Simulation summary

crystal; space group; method; result
Ba3In2O5F2; I4/mmm; r²SCAN; volume of the unit cell (24 atoms) 400.8 Å³
K2ZnSnSe4; I-42m, #121; HSE06; "unit cell volume 449.9 Å³; number of formula units Z 2; volume per atom 28.12 Å³"